HfTi2MoC2N2 (space group P1) by PET-OMat-S (machine-learned potential) -> unit cell volume (16 atoms) 169.2 Å³
γ-N₄Sn₃ by PBE -> unit cell volume (Z = 8) 786.0 Å³
Al₂BaO₄ (space group No. 182) by SCAN -> unit cell volume (14 atoms) 207.3 Å³, volume per atom 14.81 Å³
Al₂LiPd (space group No. 225) by PBE -> unit cell volume (16 atoms) 227.6 Å³